Calculated properties

* C<sub>11</sub>H<sub>12</sub>O<sub>5</sub>S (P-1): r2SCAN+rVV10 elastic modulus c<sub>24</sub> -11.6 GPa, elastic modulus c<sub>25</sub> 1.0 GPa, elastic modulus c<sub>26</sub> -2.2 GPa, elastic modulus c<sub>34</sub> -0.5 GPa, elastic modulus c<sub>35</sub> -3.3 GPa, elastic modulus c<sub>36</sub> 0.8 GPa
* Ag<sub>3</sub>NSeO<sub>3</sub> (R3c), Cl<sub>O</sub>, μ<sub>i</sub> fixed by the host's decomposition phases: r2SCAN with HSE06 band edges (remark: further charges may be stable) defect formation enthalpy with the Fermi energy at midgap 1.84 eV
* Ti<sub>2</sub>SnN (R-3m), lattice parameters set to Ti<sub>2</sub>GeN values: HSE minimum optical phonon frequency ω<sub>min</sub> at the Γ point (imaginary modes negative) 133.9 cm⁻¹
* Y2ZrZn (P4/mmm): r²SCAN ħω_p 2.37 eV, rms Fermi velocity ⟨v_F²⟩^(1/2) 2.82 ×10⁵ m/s, figure of merit ρ<sub>0λ</sub> 26.6 ×10⁻¹⁶ Ω m², lowest free-carrier plasma energy 1.94 eV, largest intraband plasma frequency 2.55 eV, resistivity–mean free path product along the best axis 22.8 ×10⁻¹⁶ Ω m²
* AgBiO<sub>2</sub> (P2<sub>1</sub>/m): r²SCAN mean atomic volume 18 Å^3/atom
* Sr<sub>2</sub>Se<sub>7</sub>O<sub>16</sub> (P1): r²SCAN formation energy from the elements -1.2 eV/atom
* I4/mmm Ba<sub>4</sub>As<sub>2</sub>O (001) on top of P2<sub>1</sub>/c Sr<sub>2</sub>B<sub>2</sub>O<sub>5</sub> (001): r2SCAN+rVV10 W<sub>sep</sub> 1.01 J/m2, smallest cross-interface atomic separation 2.56 angstrom, interface dipole 0.501 eV
* Mg<sub>2</sub>FeCo<sub>3</sub> (R-3m), Ga<sub>Co</sub>, site fraction 1/12: r²SCAN (remark: doubtful) total magnetization of the cell 26.22 μ_B
* K3MnO3 (P21/c): r²SCAN modulus of elasticity in shear 19 GPa, E-modulus 50 GPa
* K<sub>2</sub>HgF<sub>6</sub> (P-3m1): r2SCAN shifted to the HSE06 gap static refractive index n(0) 1.83, clamped-ion dielectric permittivity ε(∞) 3.33, refractive index at 589 nm 2.02, birefringence Δn at long wavelengths 0.212, optical birefringence at 589 nm 0.409, optical absorption edge at 1 μm⁻¹ (direct transitions only) 2.47 eV
* Ga<sub>7</sub>P<sub>3</sub>Sb<sub>4</sub> (Cm), Cd<sub>Ga</sub> (site 1 of 7), site fraction 1/21: r²SCAN calculated gap between the highest occupied and lowest unoccupied levels 0.000 eV
* Zr<sub>6</sub>RuRh (I4/mmm), (001) in-plane biaxial strain of -2.4%: r²SCAN cell parameter a 4.548 angstrom, c-axis lattice parameter 15.30 angstrom, D<sub>calc</sub> 7.884 g/cc, nearest-neighbor distance averaged over all atoms 2.892 angstrom, minimum distance from Zr to its nearest neighbors 2.815 angstrom, longest Zr–neighbour distance in the first coordination sphere 3.847 angstrom
* IrPt<sub>2</sub>B<sub>2</sub> (C2/m): r²SCAN average Bader volume per Ir atom 15.2 Å3, average Bader volume per Pt atom 17.1 Å3, average Bader volume per B atom 5.8 Å3
* La3MoO6 (R-3): r2SCAN+U formation energy relative to the convex hull 45 meV per atom, D<sub>calc</sub> 6.12 g/cc
* KFeZrS3 (Cmcm): r²SCAN nearest-neighbour Fe–S distance 2.28 angstrom, nearest-neighbour Zr–S distance 2.61 angstrom, nearest-neighbour K–S distance 3.15 angstrom
* Mg<sub>4</sub>Cd<sub>2</sub>TeSe<sub>5</sub> (P1): DD-r2SCANH calculated electronic band gap 3.5 eV